## GaCuIBr3 (P1)
r2SCAN+rVV10 results
unit-cell volume: 179.8 Å³
number of atoms in the cell: 6